Computed values

r2SCAN+SOC run on Pd₄Au [C2/m] finished: unit cell volume = 154.2 Å³, number of formula units Z = 2